First-principles data

| formula | space group | functional | remark | result |
|---|---|---|---|---|
| amorphous Ti₀.₁Te₀.₉O₂ | - | r2SCAN+rVV10 | a learned potential made the glass; this method failed its lab check; its conductivities tend to be low | thermal conductivity (Allen-Feldman, 600 K) 0.591 W/m·K |
| amorphous Zr₀.₅Ti₀.₃₉Nb₀.₁₁O₂.₀₆ | - | r2SCAN+rVV10 | a learned potential made the glass | mass density ρ_m 4.80 g/cc |
| C13H9BrO | P-1 | r2SCAN+rVV10 | - | occupation n_2p per C atom 2.8; mean energy of the filled carbon 2p states measured from the valence band edge -4.33 eV; occupation n_1s per H atom 0.7; mean energy of the filled hydrogen 1s states measured from the valence band edge -5.35 eV; occupation n_2p per O atom 4.6; mean energy of the filled oxygen 2p states measured from the valence band edge -2.76 eV |
| hexagonal Ru₂B₃ (101̄0) on monoclinic Sr₂Ru₃O₁₀ (100) | - | r2SCAN+rVV10 | - | work of interfacial separation 3.09 J m-2; minimum interfacial distance 1.29 Å; contact potential difference 0.927 eV |